Calculated properties

- orthorhombic CrRb<sub>2</sub>F<sub>5</sub> (Pnma, #62): r2SCAN+U energy above the convex hull 0.0 meV per atom, density 4.09 g/cc
- orthorhombic ZnRb<sub>2</sub>GeS<sub>4</sub> (Fddd, #70): HSE06 computed band gap E<sub>g</sub> 4.03 eV
- monoclinic ReEu<sub>2</sub>CaO<sub>6</sub> (P2<sub>1</sub>/c, #14): r²SCAN net magnetization 1.50 μ_B/atom
- tetragonal InBaGeF (P4/nmm, #129), calculated at 300 K: r2SCAN+rVV10 (remark: metallic, and in good metals electrons carry most of the heat; the lattice part leaves out scattering by electrons, so may be too high) a-axis lattice thermal conductivity 3.8 W/m·K, lattice thermal conductivity along [010] 3.8 W/m·K, lattice thermal conductivity along the c axis 2.0 W/m·K
- monoclinic BiI<sub>2</sub> (C2/m, #12): HSE06+D3(BJ) computed E<sub>g</sub> (direct) 1.256 eV
- triclinic C<sub>18</sub>H<sub>14</sub>ClNO<sub>4</sub> (P-1, #2): r2SCAN+rVV10 hole mass along the a-axis 1.1 m0
- hexagonal SnInCu<sub>6</sub>(11-20) surface (P-6m2, #187), 8.1 Å thick film: r²SCAN average nearest-neighbor distance ⟨d<sub>NN</sub>⟩ 2.505 Å, film thickness (nucleus to nucleus) 7.397 Å, minimum interatomic distance 2.409 Å
- monoclinic TiCrAgS<sub>4</sub> (P2/m, #10): r²SCAN Neel temperature 59 K, magnetic ordering temperature in the mean-field approximation 83 K, Curie–Weiss θ -28 K, bandwidth of spin-wave excitations 23 meV, maximum magnon velocity 7.7 km s⁻¹, spin-wave velocity along the slowest direction 4.3 km s⁻¹
- Mg3ZnS4 (Cmmm): PET-OMat-S (machine-learned potential) V/N 17.6 A^3/atom
- monoclinic FrRbO<sub>4</sub> (C2/m, #12): r2SCAN shifted to the HSE06 gap computed absorption onset relative to the band gap 0.29 eV, direct absorption onset at α = 10 μm⁻¹ 2.49 eV, direct absorption coefficient at 589 nm 0.00 per μm, photovoltaic efficiency limit of a 0.5 μm film from direct optical transitions 10.9 %
- trigonal PtPdTeO<sub>6</sub> (P-31c, #163): r²SCAN Pd root mean square displacement (1D RMSD) at 0 K 0.034 Å, Pt root mean square displacement (1D RMSD) at 0 K 0.025 Å, Te root mean square displacement (1D RMSD) at 0 K 0.028 Å, O root mean square displacement (1D RMSD) at 0 K 0.053 Å
- orthorhombic ordered Li<sub>2</sub>BaFeAlAs<sub>2.75</sub>P<sub>0.25</sub> (Cmm2, #35), double counting: fixed, bands: r2scan, kelvin: 600: r2SCAN+DMFT at 600 K with a fixed double counting, paramagnetic computed paramagnetic-phase band gap from dynamical mean-field theory 0.0 eV, largest screened local moment along one axis from paramagnetic DMFT 1.01 Bohr magnetons, largest instantaneous local magnetic moment along one axis from DMFT 2.11 Bohr magnetons
- orthorhombic Ga<sub>2</sub>ZnCuSr<sub>2</sub> (Ibam, #72): r²SCAN magnitude of C<sub>Q</sub>(Cu) 1.92 MHz, highest zero-field quadrupole resonance frequency of the Cu nuclei 1.01 MHz, electric field gradient (EFG) V<sub>zz</sub> at zinc nuclei -0.60 ×10²¹ V/m², (V<sub>xx</sub> − V<sub>yy</sub>)/V<sub>zz</sub> at the Zn site 0.76, magnitude of C<sub>Q</sub>(Zn) 1.77 MHz, highest zero-field quadrupole resonance frequency of the Zn nuclei 0.487 MHz
- orthorhombic MgLaRbS<sub>3</sub> (Cmcm, #63): r2SCAN+rVV10 Mg–S nearest-neighbor distance 2.40 Å, La–S nearest-neighbor distance 2.88 Å, Rb–S nearest-neighbor distance 3.41 Å
- Cs2NaTiF6 (C2/m): HSE06 max. abs. magnetic moment per Ti atom (within atomic spheres) 0.72 Bohr magnetons
- trigonal ordered ReSnS<sub>3.5</sub>Se<sub>0.5</sub> (P3m1, #156): rVV10 (remark: without LO-TO splitting) ω<sub>max</sub>(Γ) 353 1/cm